Computed values

Calculations on PaNiP in P63/mmc with r²SCAN yield a mismatch between the filled Ni d states and copper's of 0.23 eV.